First-principles data

double perovskite La<sub>2</sub>MgPtO<sub>6</sub>, p-type transport
functional: r²SCAN + SOC
peak relaxation-time-normalized power factor at 300 K: 5.0 ×10¹⁰ W/(m K² s)
peak relaxation-time-normalized power factor at 600 K: 8.1 ×10¹⁰ W/(m K² s)
peak relaxation-time-normalized power factor at 900 K: 8.4 ×10¹⁰ W/(m K² s)

SrCaO<sub>2</sub> (strontium calcium oxide) (space group I4<sub>1</sub>/amd), p-type transport
functional: HSE06 + SOC
peak relaxation-time-normalized power factor at 300 K: 41 ×10¹⁰ W/(m K² s)
peak relaxation-time-normalized power factor at 600 K: 99 ×10¹⁰ W/(m K² s)
peak relaxation-time-normalized power factor at 900 K: 130 ×10¹⁰ W/(m K² s)

wurtzite cadmium(II) selenide (space group P6<sub>3</sub>mc), p-type transport
functional: r²SCAN + SOC
remark: The undoped crystal's own electrons and holes change the coefficient by 10 μV/K or more up to 10¹⁸ per cm³ at 900 K, and the second set's often at heavier doping and lower temperature too. Those values hang on the gap, and on giving electrons and holes the same relaxation time. r2SCAN usually makes a gap too narrow. HSE06 gives these bands a gap of 1.45 eV
peak relaxation-time-normalized power factor at 300 K: 5.8 ×10¹⁰ W/(m K² s)
peak relaxation-time-normalized power factor at 600 K: 18 ×10¹⁰ W/(m K² s)
peak relaxation-time-normalized power factor at 900 K: 38 ×10¹⁰ W/(m K² s)

Y<sub>2</sub>AgF<sub>7</sub> (yttrium silver fluoride) (space group R-3m), p-type transport
functional: HSE06 + SOC
remark: The holes are so heavy that they may hop rather than move in bands, which the calculation assumes
peak relaxation-time-normalized power factor at 300 K: 4.1 ×10¹⁰ W/(m K² s)
peak relaxation-time-normalized power factor at 600 K: 8.8 ×10¹⁰ W/(m K² s)
peak relaxation-time-normalized power factor at 900 K: 9.8 ×10¹⁰ W/(m K² s)

Bi3ScO7 (space group C2221), holes
functional: HSE06 + SOC
peak relaxation-time-normalized power factor at 300 K: 14 ×10¹⁰ W/(m K² s)
peak relaxation-time-normalized power factor at 600 K: 23 ×10¹⁰ W/(m K² s)
peak relaxation-time-normalized power factor at 900 K: 25 ×10¹⁰ W/(m K² s)

KAuF6 (space group R-3m), holes
functional: r²SCAN + SOC
remark: The holes are so heavy that they may hop rather than move in bands, which the calculation assumes
peak relaxation-time-normalized power factor at 300 K: 7.4 ×10¹⁰ W/(m K² s)
peak relaxation-time-normalized power factor at 600 K: 5.0 ×10¹⁰ W/(m K² s)
peak relaxation-time-normalized power factor at 900 K: 3.8 ×10¹⁰ W/(m K² s)

Th-Ga compound ThGa<sub>2</sub> (space group I4<sub>1</sub>/amd), p-type transport
functional: r²SCAN + SOC
remark: The undoped crystal's own electrons and holes change the coefficient by 10 μV/K or more up to 10²⁰ per cm³ at 300 K, up to 10²⁰ at 600 K and up to 10²¹ at 900 K, and the second set's often at heavier doping and lower temperature too. Those values hang on the overlap, and on giving electrons and holes the same relaxation time. r2SCAN can close a real gap. HSE06 gives these bands no gap
peak relaxation-time-normalized power factor at 300 K: 37 ×10¹⁰ W/(m K² s)
peak relaxation-time-normalized power factor at 600 K: 59 ×10¹⁰ W/(m K² s)
peak relaxation-time-normalized power factor at 900 K: 57 ×10¹⁰ W/(m K² s)

alpha-SnO (space group P4/nmm), electrons
functional: HSE06 + SOC
peak relaxation-time-normalized power factor at 300 K: 5.0 ×10¹⁰ W/(m K² s)
peak relaxation-time-normalized power factor at 600 K: 14 ×10¹⁰ W/(m K² s)
peak relaxation-time-normalized power factor at 900 K: 25 ×10¹⁰ W/(m K² s)